{"formula": "V6O13", "sg": "C2/m", "xc": "r²SCAN", "theoretical density [g/cc]": 3.95, "cohesive energy [eV/atom]": 6.01, "experiment": "density 3.92 g/cm³"}
{"formula": "intermetallic Y2TlAg", "sg": "Fm-3m", "xc": "PET-OMAD-S (machine-learned potential)", "heat of formation [eV/atom]": -0.42}
{"formula": "intermetallic CaCu2Al2", "sg": "I4/mmm", "xc": "r²SCAN", "electrical resistivity at 300 K [uOhm cm]": 8.6}
{"formula": "MgNi2Sb", "sg": "Fm-3m", "xc": "GGA-PBEsol", "remark": "doubtful: differences from other cells or methods may come from unequal k-meshes, smearings or other settings", "lowest optical-branch frequency at the BZ center (negative for an imaginary mode) [1/cm]": 109.4}
{"formula": "indium gallium phosphide (InGa4P5)", "sg": "Imm2", "case": "uniaxial [100] strain of +1.5%", "xc": "GFN1-xTB (tight binding)", "average volume per atom [A^3/atom]": 23.1}
{"formula": "cesium rubidium silver antimonide (Cs2Rb3AgSb2)", "sg": "R3m", "xc": "r²SCAN+rVV10, harmonic", "highest r2SCAN phonon frequency [1/cm]": 195, "frequency of the leading phonon instability in r²SCAN (negative, 0 if no mode is unstable) [1/cm]": 0, "min ω_opt(Γ) (r2SCAN, < 0 if imaginary) [1/cm]": 35, "Rb phonon band center from r2SCAN [1/cm]": 65, "RMS displacement of Rb along one axis at 0 K (r2SCAN) [Å]": 0.0598, "average force constant of the Rb atoms from the r2SCAN meta-GGA [N/m]": 24}
{"formula": "potassium vanadium molybdenum chloride (KVMoCl6)", "sg": "P3", "xc": "r²SCAN+U+rVV10", "maximum local magnetic moment [μB]": 2.41, "magnetic polarization J [T]": 0.00, "energy advantage of parallel spin alignment over the best alternative arrangement [meV per magnetic atom]": -148}
{"formula": "AlN: AlN with 1 Ge, 1 O and 1 H added, and 1 Al and 2 N removed, structure d46039", "xc": "PBEsol", "energy relative to the starting structure [eV]": -2.92}
{"formula": "Ca3PCl3", "sg": "Pm-3m", "case": "-1.5% biaxial strain in the (001) plane", "xc": "LDA", "strain energy E_s [meV/atom]": 4.628, "mean in-plane stress σ_∥ (positive = tensile) [GPa]": -2.088}
{"formula": "RbCaI3", "sg": "Pnma", "xc": "HSE", "calculated band gap [eV]": 5.11}
{"formula": "B6C3CaGd2", "sg": "R-3m", "xc": "r²SCAN", "heat of formation [eV/atom]": -0.45}
{"formula": "SrCaZn2Pb2", "sg": "P3m1", "xc": "r²SCAN", "theoretical density [g/cc]": 7.04, "energy relative to competing phases [meV/atom]": 12, "cohesive energy [eV/atom]": 2.57, "electronic density of states at the Fermi level N(E_F) [per eV per atom]": 0.11}